HSE06 with spin–orbit coupling predicts that conduction-band electrons in NbInCaO5 in No. 15 has a Seebeck coefficient (1e+18 cm⁻³ doping, 900 K) of -650 uV/K, a Seebeck coefficient (1e+19 cm⁻³ doping, 900 K) of -454 uV/K, a Seebeck coefficient (1e+20 cm⁻³ doping, 900 K) of -270 uV/K and a Seebeck coefficient (1e+21 cm⁻³ doping, 900 K) of -149 uV/K.
r2SCAN with spin–orbit coupling gives electrons in Mg2ScSbO6 in R3 a Seebeck coefficient (1e+18 cm⁻³ doping, 900 K) of -645 uV/K, a Seebeck coefficient (1e+19 cm⁻³ doping, 900 K) of -449 uV/K, a Seebeck coefficient (1e+20 cm⁻³ doping, 900 K) of -270 uV/K and a Seebeck coefficient (1e+21 cm⁻³ doping, 900 K) of -146 uV/K.
r2SCAN with spin–orbit coupling gives hole carriers in RuSi4P4 in No. 1 a Seebeck coefficient (1e+18 cm⁻³ doping, 900 K) of 760 uV/K, a Seebeck coefficient (1e+19 cm⁻³ doping, 900 K) of 562 uV/K, a Seebeck coefficient (1e+20 cm⁻³ doping, 900 K) of 367 uV/K and a Seebeck coefficient (1e+21 cm⁻³ doping, 900 K) of 189 uV/K.
HSE06 with spin–orbit coupling predicts that hole carriers in ScCu3S3 in No. 148 has a Seebeck coefficient (1e+18 cm⁻³ doping, 900 K) of 719 uV/K, a Seebeck coefficient (1e+19 cm⁻³ doping, 900 K) of 521 uV/K, a Seebeck coefficient (1e+20 cm⁻³ doping, 900 K) of 326 uV/K and a Seebeck coefficient (1e+21 cm⁻³ doping, 900 K) of 142 uV/K.
r2SCAN with spin–orbit coupling predicts that electrons in MgHg3Te4 in I-42m (remark: The undoped crystal's own electrons and holes change the coefficient by 10 μV/K or more up to 10¹⁸ per cm³ at 600 K and up to 10¹⁸ at 900 K, and the second set's often at heavier doping and lower temperature too. Those values hang on the gap, and on giving electrons and holes the same relaxation time. r2SCAN usually makes a gap too narrow. HSE06 gives these bands a gap of 0.54 eV) has a Seebeck coefficient (1e+18 cm⁻³ doping, 900 K) of -117 uV/K and a Seebeck coefficient (1e+19 cm⁻³ doping, 900 K) of -118 uV/K.
r2SCAN with spin–orbit coupling gives hole carriers in caesium uranate in No. 139 a Seebeck coefficient (1e+18 cm⁻³ doping, 900 K) of 711 uV/K, a Seebeck coefficient (1e+19 cm⁻³ doping, 900 K) of 513 uV/K, a Seebeck coefficient (1e+20 cm⁻³ doping, 900 K) of 319 uV/K and a Seebeck coefficient (1e+21 cm⁻³ doping, 900 K) of 150 uV/K.
r2SCAN with spin–orbit coupling predicts that conduction-band electrons in ZnRbBP2O8 in No. 2 has a Seebeck coefficient (1e+18 cm⁻³ doping, 900 K) of -563 uV/K, a Seebeck coefficient (1e+19 cm⁻³ doping, 900 K) of -366 uV/K and a Seebeck coefficient (1e+20 cm⁻³ doping, 900 K) of -180 uV/K.
r2SCAN with spin–orbit coupling predicts that hole carriers in Ca2AsPO7 in No. 8 has a Seebeck coefficient (1e+18 cm⁻³ doping, 900 K) of 806 uV/K, a Seebeck coefficient (1e+19 cm⁻³ doping, 900 K) of 608 uV/K, a Seebeck coefficient (1e+20 cm⁻³ doping, 900 K) of 410 uV/K and a Seebeck coefficient (1e+21 cm⁻³ doping, 900 K) of 214 uV/K.
r2SCAN with spin–orbit coupling predicts that conduction-band electrons in BeZn4S5 in No. 119 has a Seebeck coefficient (1e+18 cm⁻³ doping, 900 K) of -464 uV/K, a Seebeck coefficient (1e+19 cm⁻³ doping, 900 K) of -272 uV/K and a Seebeck coefficient (1e+20 cm⁻³ doping, 900 K) of -123 uV/K.
HSE06 with spin–orbit coupling gives hole carriers in La3SbO3 in No. 12 a Seebeck coefficient (1e+18 cm⁻³ doping, 900 K) of 667 uV/K, a Seebeck coefficient (1e+19 cm⁻³ doping, 900 K) of 474 uV/K, a Seebeck coefficient (1e+20 cm⁻³ doping, 900 K) of 278 uV/K and a Seebeck coefficient (1e+21 cm⁻³ doping, 900 K) of 81 uV/K.
r2SCAN with spin–orbit coupling gives conduction-band electrons in RhAlF6 in No. 148 (remark: The electrons are so heavy that they may hop rather than move in bands, which the calculation assumes) a Seebeck coefficient (1e+18 cm⁻³ doping, 900 K) of -875 uV/K, a Seebeck coefficient (1e+19 cm⁻³ doping, 900 K) of -676 uV/K, a Seebeck coefficient (1e+20 cm⁻³ doping, 900 K) of -478 uV/K and a Seebeck coefficient (1e+21 cm⁻³ doping, 900 K) of -278 uV/K.
HSE06 with spin–orbit coupling predicts that hole carriers in Pt2BaP3 in No. 14 has a Seebeck coefficient (1e+18 cm⁻³ doping, 900 K) of 56 uV/K, a Seebeck coefficient (1e+19 cm⁻³ doping, 900 K) of 202 uV/K, a Seebeck coefficient (1e+20 cm⁻³ doping, 900 K) of 272 uV/K and a Seebeck coefficient (1e+21 cm⁻³ doping, 900 K) of 115 uV/K.